crystal	symmetry	method	remark	undoped Seebeck coefficient with scattering by density of states (600 K) [μV/K]	undoped Seebeck coefficient with scattering by density of states (900 K) [μV/K]
monoclinic Bi1 In3 S4	Cc	r²SCAN+SOC	The undoped crystal's own electrons and holes change the coefficient by 10 μV/K or more up to 10¹⁸ per cm³ at 600 K and up to 10¹⁹ at 900 K, and the second set's often at heavier doping and lower temperature too. Those values, of which some even have their sign reversed, hang on the gap, and on giving electrons and holes the same relaxation time. r2SCAN usually makes a gap too narrow. HSE06 gives these bands a gap of 1.05 eV	-665	-438
tetragonal ordered Sn0.25Ge0.25Si0.5	I-42d	r²SCAN+SOC	The undoped crystal's own electrons and holes change the coefficient by 10 μV/K or more up to 10¹⁹ per cm³ at 900 K, and the second set's often at heavier doping and lower temperature too. Those values hang on the gap, and on giving electrons and holes the same relaxation time. r2SCAN usually makes a gap too narrow. HSE06 gives these bands a gap of 0.97 eV	126	122